Calculated properties

crystal  space group  theory  result
V3Ni4P4  Pm  r2SCAN meta-GGA  bare plasma frequency ω$_{pl}$ 1.23 eV; Fermi-surface rms average of v$_F$ 1.48 ×10⁵ m/s; product of resistivity and mean free path 53.2 ×10⁻¹⁶ Ω m²; lowest free-carrier plasma energy 1.01 eV; Drude plasma energy (maximum over directions) 1.37 eV; product of bulk resistivity and mean free path (ρ$_{0λ}$) along the optimal axis 44.5 ×10⁻¹⁶ Ω m²
Hf$_2$NbMn$_8$Al  P3m1  r2SCAN meta-GGA  bare plasma frequency ω$_{pl}$ 1.18 eV; Fermi-surface rms average of v$_F$ 1.04 ×10⁵ m/s; product of resistivity and mean free path 42.2 ×10⁻¹⁶ Ω m²; lowest free-carrier plasma energy 0.90 eV; Drude plasma energy (maximum over directions) 1.59 eV; product of bulk resistivity and mean free path (ρ$_{0λ}$) along the optimal axis 27.4 ×10⁻¹⁶ Ω m²
SrIrAl$_9$  P6$_3$/mmc  r2SCAN meta-GGA  bare plasma frequency ω$_{pl}$ 3.86 eV; Fermi-surface rms average of v$_F$ 5.54 ×10⁵ m/s; product of resistivity and mean free path 20.6 ×10⁻¹⁶ Ω m²; lowest free-carrier plasma energy 3.76 eV; Drude plasma energy (maximum over directions) 4.06 eV; product of bulk resistivity and mean free path (ρ$_{0λ}$) along the optimal axis 18.3 ×10⁻¹⁶ Ω m²
ordered CoGa$_{0.75}$Al$_{0.25}$  P4/mmm  r2SCAN meta-GGA  bare plasma frequency ω$_{pl}$ 4.32 eV; Fermi-surface rms average of v$_F$ 5.26 ×10⁵ m/s; product of resistivity and mean free path 14.4 ×10⁻¹⁶ Ω m²; lowest free-carrier plasma energy 3.19 eV; Drude plasma energy (maximum over directions) 4.79 eV; product of bulk resistivity and mean free path (ρ$_{0λ}$) along the optimal axis 11.5 ×10⁻¹⁶ Ω m²
La2Ag3Al4Sn  P-4m2  r2SCAN meta-GGA  bare plasma frequency ω$_{pl}$ 4.31 eV; Fermi-surface rms average of v$_F$ 6.47 ×10⁵ m/s; product of resistivity and mean free path 18.2 ×10⁻¹⁶ Ω m²; lowest free-carrier plasma energy 2.95 eV; Drude plasma energy (maximum over directions) 4.85 eV; product of bulk resistivity and mean free path (ρ$_{0λ}$) along the optimal axis 14.8 ×10⁻¹⁶ Ω m²
MgIrGe  P4/nmm  r2SCAN meta-GGA  bare plasma frequency ω$_{pl}$ 4.48 eV; Fermi-surface rms average of v$_F$ 5.60 ×10⁵ m/s; product of resistivity and mean free path 14.4 ×10⁻¹⁶ Ω m²; lowest free-carrier plasma energy 3.62 eV; Drude plasma energy (maximum over directions) 4.85 eV; product of bulk resistivity and mean free path (ρ$_{0λ}$) along the optimal axis 12.7 ×10⁻¹⁶ Ω m²
Ca$_3$In$_2$  P4$_2$/mnm  r2SCAN meta-GGA  bare plasma frequency ω$_{pl}$ 2.08 eV; Fermi-surface rms average of v$_F$ 2.97 ×10⁵ m/s; product of resistivity and mean free path 36.3 ×10⁻¹⁶ Ω m²; lowest free-carrier plasma energy 1.86 eV; Drude plasma energy (maximum over directions) 2.45 eV; product of bulk resistivity and mean free path (ρ$_{0λ}$) along the optimal axis 26.4 ×10⁻¹⁶ Ω m²
CaNi$_2$Al$_3$  P6/mmm  r2SCAN meta-GGA  bare plasma frequency ω$_{pl}$ 4.97 eV; Fermi-surface rms average of v$_F$ 4.83 ×10⁵ m/s; product of resistivity and mean free path 11.5 ×10⁻¹⁶ Ω m²; lowest free-carrier plasma energy 4.62 eV; Drude plasma energy (maximum over directions) 5.61 eV; product of bulk resistivity and mean free path (ρ$_{0λ}$) along the optimal axis 10.3 ×10⁻¹⁶ Ω m²
Ti$_2$CuAl  P4/mmm  r2SCAN meta-GGA  bare plasma frequency ω$_{pl}$ 4.58 eV; Fermi-surface rms average of v$_F$ 4.82 ×10⁵ m/s; product of resistivity and mean free path 12.0 ×10⁻¹⁶ Ω m²; lowest free-carrier plasma energy 3.47 eV; Drude plasma energy (maximum over directions) 5.05 eV; product of bulk resistivity and mean free path (ρ$_{0λ}$) along the optimal axis 10.1 ×10⁻¹⁶ Ω m²
Zr$_2$TaRu$_5$Si$_2$  P4/mbm  r2SCAN meta-GGA  bare plasma frequency ω$_{pl}$ 2.59 eV; Fermi-surface rms average of v$_F$ 3.06 ×10⁵ m/s; product of resistivity and mean free path 24.0 ×10⁻¹⁶ Ω m²; lowest free-carrier plasma energy 0.63 eV; Drude plasma energy (maximum over directions) 4.40 eV; product of bulk resistivity and mean free path (ρ$_{0λ}$) along the optimal axis 8.50 ×10⁻¹⁶ Ω m²
BaAl$_3$  Pmma  r2SCAN meta-GGA  bare plasma frequency ω$_{pl}$ 4.05 eV; Fermi-surface rms average of v$_F$ 7.48 ×10⁵ m/s; product of resistivity and mean free path 23.7 ×10⁻¹⁶ Ω m²; lowest free-carrier plasma energy 2.43 eV; Drude plasma energy (maximum over directions) 4.81 eV; product of bulk resistivity and mean free path (ρ$_{0λ}$) along the optimal axis 17.1 ×10⁻¹⁶ Ω m²
Ru$_3$PdGa$_4$  Pmmm  r2SCAN meta-GGA  bare plasma frequency ω$_{pl}$ 5.05 eV; Fermi-surface rms average of v$_F$ 6.60 ×10⁵ m/s; product of resistivity and mean free path 13.5 ×10⁻¹⁶ Ω m²; lowest free-carrier plasma energy 4.47 eV; Drude plasma energy (maximum over directions) 5.51 eV; product of bulk resistivity and mean free path (ρ$_{0λ}$) along the optimal axis 11.7 ×10⁻¹⁶ Ω m²
Ba$_2$Pt$_4$GaSb$_3$  P$\bar{4}$m2  r2SCAN meta-GGA  bare plasma frequency ω$_{pl}$ 4.18 eV; Fermi-surface rms average of v$_F$ 5.35 ×10⁵ m/s; product of resistivity and mean free path 16.5 ×10⁻¹⁶ Ω m²; lowest free-carrier plasma energy 3.22 eV; Drude plasma energy (maximum over directions) 4.59 eV; product of bulk resistivity and mean free path (ρ$_{0λ}$) along the optimal axis 13.1 ×10⁻¹⁶ Ω m²
Mg$_5$Cu$_6$Al  Immm  r2SCAN meta-GGA  bare plasma frequency ω$_{pl}$ 7.28 eV; Fermi-surface rms average of v$_F$ 11.0 ×10⁵ m/s; product of resistivity and mean free path 10.5 ×10⁻¹⁶ Ω m²; lowest free-carrier plasma energy 6.92 eV; Drude plasma energy (maximum over directions) 7.55 eV; product of bulk resistivity and mean free path (ρ$_{0λ}$) along the optimal axis 9.68 ×10⁻¹⁶ Ω m²
Ca$_2$GaBiAs  P2$_1$/m  r2SCAN+rVV10  bare plasma frequency ω$_{pl}$ 2.21 eV; Fermi-surface rms average of v$_F$ 3.49 ×10⁵ m/s; product of resistivity and mean free path 38.2 ×10⁻¹⁶ Ω m²; lowest free-carrier plasma energy 1.42 eV; Drude plasma energy (maximum over directions) 3.02 eV; product of bulk resistivity and mean free path (ρ$_{0λ}$) along the optimal axis 22.5 ×10⁻¹⁶ Ω m²
La$_8$Bi$_5$Te  I$\bar{4}$  r2SCAN+rVV10  bare plasma frequency ω$_{pl}$ 1.53 eV; Fermi-surface rms average of v$_F$ 1.75 ×10⁵ m/s; product of resistivity and mean free path 41.2 ×10⁻¹⁶ Ω m²; lowest free-carrier plasma energy 1.49 eV; Drude plasma energy (maximum over directions) 1.54 eV; product of bulk resistivity and mean free path (ρ$_{0λ}$) along the optimal axis 40.1 ×10⁻¹⁶ Ω m²
Hf$_7$B$_6$C$_3$  Cmmm  r2SCAN meta-GGA  bare plasma frequency ω$_{pl}$ 3.14 eV; Fermi-surface rms average of v$_F$ 4.82 ×10⁵ m/s; product of resistivity and mean free path 25.7 ×10⁻¹⁶ Ω m²; lowest free-carrier plasma energy 1.48 eV; Drude plasma energy (maximum over directions) 3.89 eV; product of bulk resistivity and mean free path (ρ$_{0λ}$) along the optimal axis 17.9 ×10⁻¹⁶ Ω m²
YMgZr$_2$  P4mm  r2SCAN meta-GGA  bare plasma frequency ω$_{pl}$ 3.03 eV; Fermi-surface rms average of v$_F$ 2.94 ×10⁵ m/s; product of resistivity and mean free path 17.2 ×10⁻¹⁶ Ω m²; lowest free-carrier plasma energy 2.37 eV; Drude plasma energy (maximum over directions) 3.31 eV; product of bulk resistivity and mean free path (ρ$_{0λ}$) along the optimal axis 14.4 ×10⁻¹⁶ Ω m²
Ca$_2$Au$_3$Ga$_4$Bi  P$\bar{4}$m2  r2SCAN meta-GGA  bare plasma frequency ω$_{pl}$ 4.53 eV; Fermi-surface rms average of v$_F$ 7.46 ×10⁵ m/s; product of resistivity and mean free path 18.6 ×10⁻¹⁶ Ω m²; lowest free-carrier plasma energy 3.31 eV; Drude plasma energy (maximum over directions) 5.03 eV; product of bulk resistivity and mean free path (ρ$_{0λ}$) along the optimal axis 15.1 ×10⁻¹⁶ Ω m²
Y2B3C  Pmm2  r2SCAN meta-GGA  bare plasma frequency ω$_{pl}$ 4.83 eV; Fermi-surface rms average of v$_F$ 6.87 ×10⁵ m/s; product of resistivity and mean free path 14.9 ×10⁻¹⁶ Ω m²; lowest free-carrier plasma energy 4.40 eV; Drude plasma energy (maximum over directions) 5.40 eV; product of bulk resistivity and mean free path (ρ$_{0λ}$) along the optimal axis 11.7 ×10⁻¹⁶ Ω m²
Y$_6$GeTe$_2$S$_3$  C2/m  r2SCAN meta-GGA  bare plasma frequency ω$_{pl}$ 3.32 eV; Fermi-surface rms average of v$_F$ 5.35 ×10⁵ m/s; product of resistivity and mean free path 24.6 ×10⁻¹⁶ Ω m²; lowest free-carrier plasma energy 3.08 eV; Drude plasma energy (maximum over directions) 3.49 eV; product of bulk resistivity and mean free path (ρ$_{0λ}$) along the optimal axis 21.8 ×10⁻¹⁶ Ω m²
SrAuScS$_3$  P2$_1$/m  r2SCAN meta-GGA  bare plasma frequency ω$_{pl}$ 0.29 eV; Fermi-surface rms average of v$_F$ 2.36 ×10⁵ m/s; lowest free-carrier plasma energy 0.05 eV; Drude plasma energy (maximum over directions) 0.46 eV; product of bulk resistivity and mean free path (ρ$_{0λ}$) along the optimal axis 689 ×10⁻¹⁶ Ω m²
Mg$_2$GaGe  Amm2  r2SCAN meta-GGA  bare plasma frequency ω$_{pl}$ 4.76 eV; Fermi-surface rms average of v$_F$ 10.3 ×10⁵ m/s; product of resistivity and mean free path 23.2 ×10⁻¹⁶ Ω m²; lowest free-carrier plasma energy 3.91 eV; Drude plasma energy (maximum over directions) 5.98 eV; product of bulk resistivity and mean free path (ρ$_{0λ}$) along the optimal axis 15.7 ×10⁻¹⁶ Ω m²
Ca$_2$Ga$_3$Ge  Cm  r2SCAN meta-GGA  bare plasma frequency ω$_{pl}$ 3.59 eV; Fermi-surface rms average of v$_F$ 5.53 ×10⁵ m/s; product of resistivity and mean free path 22.5 ×10⁻¹⁶ Ω m²; lowest free-carrier plasma energy 3.02 eV; Drude plasma energy (maximum over directions) 4.06 eV; product of bulk resistivity and mean free path (ρ$_{0λ}$) along the optimal axis 18.9 ×10⁻¹⁶ Ω m²
Ag$_2$BiMnS$_4$  Pmn2$_1$  r2SCAN meta-GGA  bare plasma frequency ω$_{pl}$ 1.36 eV; Fermi-surface rms average of v$_F$ 2.43 ×10⁵ m/s; product of resistivity and mean free path 67.9 ×10⁻¹⁶ Ω m²; lowest free-carrier plasma energy 1.13 eV; Drude plasma energy (maximum over directions) 1.61 eV; product of bulk resistivity and mean free path (ρ$_{0λ}$) along the optimal axis 52.2 ×10⁻¹⁶ Ω m²
MoAlP  I4mm  r2SCAN meta-GGA  bare plasma frequency ω$_{pl}$ 1.81 eV; Fermi-surface rms average of v$_F$ 4.60 ×10⁵ m/s; product of resistivity and mean free path 69.3 ×10⁻¹⁶ Ω m²; lowest free-carrier plasma energy 1.27 eV; Drude plasma energy (maximum over directions) 2.03 eV; product of bulk resistivity and mean free path (ρ$_{0λ}$) along the optimal axis 56.2 ×10⁻¹⁶ Ω m²
CrRu$_2$Ir  P4/mmm  r2SCAN meta-GGA  bare plasma frequency ω$_{pl}$ 7.02 eV; Fermi-surface rms average of v$_F$ 4.65 ×10⁵ m/s; product of resistivity and mean free path 5.31 ×10⁻¹⁶ Ω m²; lowest free-carrier plasma energy 7.00 eV; Drude plasma energy (maximum over directions) 7.07 eV; product of bulk resistivity and mean free path (ρ$_{0λ}$) along the optimal axis 5.23 ×10⁻¹⁶ Ω m²
FrAg$_4$Cl$_7$  Immm  r2SCAN+rVV10  bare plasma frequency ω$_{pl}$ 2.14 eV; Fermi-surface rms average of v$_F$ 2.82 ×10⁵ m/s; product of resistivity and mean free path 34.0 ×10⁻¹⁶ Ω m²; lowest free-carrier plasma energy 0.34 eV; Drude plasma energy (maximum over directions) 3.21 eV; product of bulk resistivity and mean free path (ρ$_{0λ}$) along the optimal axis 16.6 ×10⁻¹⁶ Ω m²
TaV$_3$C  Pnma  r2SCAN meta-GGA  bare plasma frequency ω$_{pl}$ 3.61 eV; Fermi-surface rms average of v$_F$ 3.25 ×10⁵ m/s; product of resistivity and mean free path 13.3 ×10⁻¹⁶ Ω m²; lowest free-carrier plasma energy 2.78 eV; Drude plasma energy (maximum over directions) 4.64 eV; product of bulk resistivity and mean free path (ρ$_{0λ}$) along the optimal axis 8.18 ×10⁻¹⁶ Ω m²
CuAuAl  I4mm  r2SCAN meta-GGA  bare plasma frequency ω$_{pl}$ 7.63 eV; Fermi-surface rms average of v$_F$ 11.4 ×10⁵ m/s; product of resistivity and mean free path 9.90 ×10⁻¹⁶ Ω m²; lowest free-carrier plasma energy 6.46 eV; Drude plasma energy (maximum over directions) 8.15 eV; product of bulk resistivity and mean free path (ρ$_{0λ}$) along the optimal axis 8.86 ×10⁻¹⁶ Ω m²
Sr2Pd3SnAs4  P-4m2  r2SCAN meta-GGA  bare plasma frequency ω$_{pl}$ 3.30 eV; Fermi-surface rms average of v$_F$ 5.17 ×10⁵ m/s; product of resistivity and mean free path 25.2 ×10⁻¹⁶ Ω m²; lowest free-carrier plasma energy 1.70 eV; Drude plasma energy (maximum over directions) 3.87 eV; product of bulk resistivity and mean free path (ρ$_{0λ}$) along the optimal axis 19.1 ×10⁻¹⁶ Ω m²
Co2RhIr3  R-3m  r2SCAN meta-GGA  bare plasma frequency ω$_{pl}$ 4.79 eV; Fermi-surface rms average of v$_F$ 3.18 ×10⁵ m/s; product of resistivity and mean free path 7.83 ×10⁻¹⁶ Ω m²; lowest free-carrier plasma energy 2.96 eV; Drude plasma energy (maximum over directions) 5.48 eV; product of bulk resistivity and mean free path (ρ$_{0λ}$) along the optimal axis 6.41 ×10⁻¹⁶ Ω m²